Calculated properties

At the DFT-r2SCAN level, Ba2Sn3 in Cmce shows an EFG tensor eigenvalue Vzz for Ba of -1.06 ×10²¹ V/m², a quadrupole asymmetry parameter for barium of 1, a Ba quadrupolar coupling constant CQ (absolute value) of 6.05 MHz and a highest Ba NQR frequency of 3.49 MHz.

At the r2SCAN+U level, CuNbO3Cl in P-1 shows an EFG tensor eigenvalue Vzz for Cu of 17.8 ×10²¹ V/m², a quadrupole asymmetry parameter for copper of 0.72, a Cu quadrupolar coupling constant CQ (absolute value) of 94.8 MHz, a highest Cu NQR frequency of 51.3 MHz, an EFG tensor eigenvalue Vzz for Nb of 8.62 ×10²¹ V/m² and a quadrupole asymmetry parameter for niobium of 0.43.

According to DFT-r2SCAN, MgGaAlS4 in Imma has an EFG tensor eigenvalue Vzz for Mg of -0.35 ×10²¹ V/m², a quadrupole asymmetry parameter for magnesium of 0.94, a Mg quadrupolar coupling constant CQ (absolute value) of 1.68 MHz, a highest Mg NQR frequency of 0.447 MHz, an EFG tensor eigenvalue Vzz for Ga of -2.15 ×10²¹ V/m² and a quadrupole asymmetry parameter for gallium of 1.

According to DFT-r2SCAN, NaLi3MnH6 in R-3m has an EFG tensor eigenvalue Vzz for Na of -1.89 ×10²¹ V/m², a quadrupole asymmetry parameter for sodium of 0.00, a Na quadrupolar coupling constant CQ (absolute value) of 4.75 MHz, a highest Na NQR frequency of 2.37 MHz, an EFG tensor eigenvalue Vzz for Li of -0.34 ×10²¹ V/m² and a quadrupole asymmetry parameter for lithium of 0.41.

According to DFT-r2SCAN, GaHf6N3 in P2_1/m has an EFG tensor eigenvalue Vzz for Ga of 10.4 ×10²¹ V/m², a quadrupole asymmetry parameter for gallium of 0.40, a Ga quadrupolar coupling constant CQ (absolute value) of 43.1 MHz and a highest Ga NQR frequency of 22.1 MHz.

According to r2SCAN+rVV10, CIPS (CuInP2S6) in Cc has an EFG tensor eigenvalue Vzz for Cu of 5.42 ×10²¹ V/m², a quadrupole asymmetry parameter for copper of 0.03, a Cu quadrupolar coupling constant CQ (absolute value) of 28.8 MHz, a highest Cu NQR frequency of 14.4 MHz, an EFG tensor eigenvalue Vzz for In of -0.97 ×10²¹ V/m² and a quadrupole asymmetry parameter for indium of 0.77.

According to DFT-r2SCAN, Rb3IF8 in P6_3mc has an EFG tensor eigenvalue Vzz for Rb of -3.85 ×10²¹ V/m², a quadrupole asymmetry parameter for rubidium of 0.03, a Rb quadrupolar coupling constant CQ (absolute value) of 12.4 MHz, a highest Rb NQR frequency of 6.21 MHz, an EFG tensor eigenvalue Vzz for I of -6.87 ×10²¹ V/m² and a quadrupole asymmetry parameter for iodine of 0.00.

According to DFT-r2SCAN, YSc2Ga4 in I4/mmm has an EFG tensor eigenvalue Vzz for Ga of 6.02 ×10²¹ V/m², a quadrupole asymmetry parameter for gallium of 0.93, a Ga quadrupolar coupling constant CQ (absolute value) of 24.9 MHz and a highest Ga NQR frequency of 14.1 MHz.

At the DFT-r2SCAN level, Hf3Ti3Sn in P6_3/m shows an EFG tensor eigenvalue Vzz for Hf of -14.2 ×10²¹ V/m², a quadrupole asymmetry parameter for hafnium of 0.73, a Hf quadrupolar coupling constant CQ (absolute value) of 1155 MHz, a highest Hf NQR frequency of 234 MHz, an EFG tensor eigenvalue Vzz for Ti of -0.54 ×10²¹ V/m² and a quadrupole asymmetry parameter for titanium of 0.96.

At the DFT-r2SCAN level, Cs2B6H6 in Fm-3m shows an EFG tensor eigenvalue Vzz for Cs of 0.00 ×10²¹ V/m², an EFG tensor eigenvalue Vzz for B of -0.45 ×10²¹ V/m², a quadrupole asymmetry parameter for boron of 0.00, a B quadrupolar coupling constant CQ (absolute value) of 0.439 MHz, a highest B NQR frequency of 0.220 MHz and an EFG tensor eigenvalue Vzz for H of 1.94 ×10²¹ V/m².

According to DFT-r2SCAN, CaScPt in P4/nmm has an EFG tensor eigenvalue Vzz for Ca of -1.03 ×10²¹ V/m², a quadrupole asymmetry parameter for calcium of 0.00, a Ca quadrupolar coupling constant CQ (absolute value) of 1.01 MHz, a highest Ca NQR frequency of 0.217 MHz, an EFG tensor eigenvalue Vzz for Sc of 1.10 ×10²¹ V/m² and a quadrupole asymmetry parameter for scandium of 0.00.

At the r2SCAN+rVV10 level, RaAl2S4 in Cccm shows an EFG tensor eigenvalue Vzz for Ra of 19.9 ×10²¹ V/m², a quadrupole asymmetry parameter for radium of 0.11, an EFG tensor eigenvalue Vzz for Al of -1.11 ×10²¹ V/m², a quadrupole asymmetry parameter for aluminum of 0.18, an Al quadrupolar coupling constant CQ (absolute value) of 3.94 MHz and a highest Al NQR frequency of 1.17 MHz.

At the DFT-r2SCAN level, CaPd4In in F-43m shows an EFG tensor eigenvalue Vzz for Ca of 0.00 ×10²¹ V/m², an EFG tensor eigenvalue Vzz for Pd of -7.10 ×10²¹ V/m², a quadrupole asymmetry parameter for palladium of 0.00, a Pd quadrupolar coupling constant CQ (absolute value) of 113 MHz, a highest Pd NQR frequency of 34.0 MHz and an EFG tensor eigenvalue Vzz for In of 0.00 ×10²¹ V/m².

At the r2SCAN+rVV10 level, CsAg2Sc3Se6 in C2/m shows an EFG tensor eigenvalue Vzz for Cs of -8.36 ×10²¹ V/m², a quadrupole asymmetry parameter for cesium of 0.91, a Cs quadrupolar coupling constant CQ (absolute value) of 0.693 MHz, a highest Cs NQR frequency of 0.135 MHz, an EFG tensor eigenvalue Vzz for Ag of -7.96 ×10²¹ V/m² and a quadrupole asymmetry parameter for silver of 0.28.

At the r2SCAN+rVV10 level, Sn(HF2)F3 in C2/c shows an EFG tensor eigenvalue Vzz for Sn of -24.3 ×10²¹ V/m², a quadrupole asymmetry parameter for tin of 0.48, an EFG tensor eigenvalue Vzz for H of 0.85 ×10²¹ V/m², a quadrupole asymmetry parameter for hydrogen of 0.30, a H quadrupolar coupling constant CQ (absolute value) of 0.059 MHz and a highest H NQR frequency of 0.049 MHz.

At the DFT-r2SCAN level, Fe3B in Cmcm shows an EFG tensor eigenvalue Vzz for B of 0.32 ×10²¹ V/m², a quadrupole asymmetry parameter for boron of 0.82, a B quadrupolar coupling constant CQ (absolute value) of 0.319 MHz and a highest B NQR frequency of 0.176 MHz.